RbAuPuTe3 (space group Cmcm) | r2SCAN+rVV10 | band centre from the Fermi level (filled shells, Pu 5f) -1.50 eV | electrons per atom (filled shells, Te 5s) 1.7 | band centre from the Fermi level (filled shells, Te 5s) -10.85 eV | electrons per atom (filled shells, Te 5p) 4.4 | band centre from the Fermi level (filled shells, Te 5p) -2.26 eV
PdInTe$_{4}$ (space group C2/m) | r2SCAN+rVV10 | band centre from the Fermi level (filled shells, Te 5s) -11.36 eV | electrons per atom (filled shells, Te 5p) 4.1 | band centre from the Fermi level (filled shells, Te 5p) -3.05 eV
TlSrFe$_{2}$Cl$_{8}$ (space group C2/m) | r2SCAN+U+rVV10 | band centre from the Fermi level (filled shells, Cl 3p) -3.04 eV
UCo2P2 (space group P4/nmm) | DFT-r2SCAN | band centre from the Fermi level (filled shells, P 3p) -4.79 eV
In$_{3}$GaBi (space group P2$_{1}$/m) | r2SCAN+rVV10 | band centre from the Fermi level (filled shells, Ga 4p) -3.93 eV | electrons per atom (filled shells, Bi 6s) 1.8 | band centre from the Fermi level (filled shells, Bi 6s) -10.63 eV | electrons per atom (filled shells, Bi 6p) 3.1 | band centre from the Fermi level (filled shells, Bi 6p) -2.79 eV
La$_{6}$Ge$_{2}$PSe$_{3}$ (space group C2/m) | r2SCAN+rVV10 | band centre from the Fermi level (filled shells, Ge 4p) -1.17 eV | electrons per atom (filled shells, P 3p) 3.8 | band centre from the Fermi level (filled shells, P 3p) -2.42 eV | electrons per atom (filled shells, Se 4p) 4.5 | band centre from the Fermi level (filled shells, Se 4p) -3.86 eV
Hf$_{2}$InSb$_{3}$ (space group P$\bar{4}$m2) | DFT-r2SCAN | band centre from the Fermi level (filled shells, Sb 5s) -9.42 eV | electrons per atom (filled shells, Sb 5p) 3.5 | band centre from the Fermi level (filled shells, Sb 5p) -2.94 eV
Ag$_{2}$SnSe$_{2}$ (space group C2/c) | r2SCAN+rVV10 | band centre from the Fermi level (filled shells, Se 4p) -3.16 eV
CaCeCuS$_{4}$ (space group P2$_{1}$/m) | DFT-r2SCAN | band centre from the Fermi level (filled shells, S 3p) -3.08 eV
AuGa$_{2}$Te$_{4}$ (space group P$\bar{4}$2m) | r2SCAN+rVV10 | band centre from the Fermi level (filled shells, Te 5s) -11.23 eV | electrons per atom (filled shells, Te 5p) 4.2 | band centre from the Fermi level (filled shells, Te 5p) -2.78 eV
EuCr$_{2}$As$_{2}$ (space group I4/mmm) | DFT-r2SCAN | band centre from the Fermi level (filled shells, As 4s) -11.40 eV | electrons per atom (filled shells, As 4p) 3.8 | band centre from the Fermi level (filled shells, As 4p) -3.45 eV
ScZrMo$_{2}$C$_{3}$ (space group Cm) | DFT-r2SCAN | band centre from the Fermi level (filled shells, C 2p) -4.08 eV
Cu$_{3}$Sn$_{3}$S$_{8}$ (space group R$\bar{3}$m) | DFT-r2SCAN | band centre from the Fermi level (filled shells, S 3p) -3.64 eV
AgBiSe$_{3}$ (space group Cmcm) | r2SCAN+rVV10 | band centre from the Fermi level (filled shells, Se 4p) -3.29 eV
LuTe$_{3}$ (space group Cmcm) | r2SCAN+rVV10 | band centre from the Fermi level (filled shells, Te 5p) -2.94 eV
Sn6Te5Se (space group C2/m) | r2SCAN+rVV10 | band centre from the Fermi level (filled shells, Te 5p) -3.42 eV | electrons per atom (filled shells, Se 4p) 4.5 | band centre from the Fermi level (filled shells, Se 4p) -3.66 eV
K$_{3}$Cr$_{3}$TaSe$_{8}$ (space group R$\bar{3}$m) | r2SCAN+rVV10 | band centre from the Fermi level (filled shells, Se 4p) -3.54 eV
Ag$_{3}$SnSe$_{2}$S$_{2}$ (space group C2) | r2SCAN+rVV10 | band centre from the Fermi level (filled shells, Se 4p) -2.69 eV | electrons per atom (filled shells, S 3p) 4.8 | band centre from the Fermi level (filled shells, S 3p) -3.11 eV
NiGeAs$_{4}$ (space group P2$_{1}$/c) | DFT-r2SCAN | band centre from the Fermi level (filled shells, As 4s) -11.02 eV | electrons per atom (filled shells, As 4p) 3.4 | band centre from the Fermi level (filled shells, As 4p) -3.64 eV
AgGe$_{4}$Te$_{5}$ (space group I4/mmm) | r2SCAN+rVV10 | band centre from the Fermi level (filled shells, Te 5s) -11.36 eV | electrons per atom (filled shells, Te 5p) 4.2 | band centre from the Fermi level (filled shells, Te 5p) -2.99 eV
Zr$_{2}$SbSe$_{2}$ (space group R$\bar{3}$m) | r2SCAN+rVV10 | band centre from the Fermi level (filled shells, Se 4p) -3.59 eV
Y$_{2}$PTe (space group R3m) | r2SCAN+rVV10 | band centre from the Fermi level (filled shells, Te 5p) -3.51 eV
Bi$_{2}$CuSnS$_{5}$ (space group Cmc2$_{1}$) | DFT-r2SCAN | band centre from the Fermi level (filled shells, Sn 5s) -6.55 eV | electrons per atom (filled shells, Sn 5p) 1.8 | electrons per atom (filled shells, S 3p) 4.7 | band centre from the Fermi level (filled shells, S 3p) -3.59 eV
La4AsSe3 (space group I4/mmm) | r2SCAN+rVV10 | band centre from the Fermi level (filled shells, As 4p) -2.78 eV | electrons per atom (filled shells, Se 4p) 4.5 | band centre from the Fermi level (filled shells, Se 4p) -4.40 eV